Formula & Space group & System & Theory & Remark & Result \\
\hline
Ti₂PtNiAl₂ & P6̄m2, No. 187 & - & PET-OMat-S (machine-learned potential) & without LO-TO splitting & highest zone-center phonon 350 cm⁻¹ \\
NaMgCuF₆ & P312, No. 149 & - & HSE06 & - & lowest optical phonon at the zone centre (negative if imaginary) 139.2 cm⁻¹ \\
Cr₂B₃ & Cmcm, No. 63 & - & r2SCAN & - & formation energy -0.37 eV per atom \\
BaAuP & P6₃/mmc, No. 194 & - & r2SCAN+rVV10 & - & density 7.98 g/cm³; energy above competing phases -76 meV/atom; cohesive energy 4.23 eV/atom; states at Fermi level 0.08 per eV per atom \\
GaSb & - & under biaxial strain of +2.4% in the (111) plane & r2SCAN+rVV10 & - & volume 29.6 Å³ per atom \\
CaLa2MoO6 & P21/c & - & r2SCAN+U & - & nearest neighbours (Mo–O) 2.03 Å; nearest neighbours (Ca–O) 2.26 Å; nearest neighbours (La–O) 2.37 Å \\
Sc₂CF₂(0001) & R3̄m, No. 166 & outermost layer F, subsurface Sc, from the bulk band edges & HSE06 & - & surface ionization energy 5.21 eV \\
NaLi₂PO₄ & Pnma, No. 62 & temperature: 300 K & r2SCAN & - & lattice thermal conductivity (a) 3.3 W/(m K); lattice thermal conductivity (b) 6.6 W/(m K); lattice thermal conductivity (c) 4.1 W/(m K) \\